Simulation summary

compound	space group	functional	result
nickel protactinium oxide (NiPa4O10)	P-1	r2SCAN+U	Ni spin moment magnitude (with SOC) 1.28 μ_B; Pa spin moment magnitude (with SOC) 0.17 μ_B; net spin magnetisation including spin-orbit coupling 0.51 μB per formula unit
MoCr8	I4/mmm	r2SCAN	elastic stiffness constant C11 318 GPa; elastic stiffness constant C12 17.9 GPa; elastic stiffness constant C13 18.5 GPa; elastic stiffness constant C33 308 GPa; elastic stiffness constant C44 101 GPa; elastic stiffness constant C66 99.1 GPa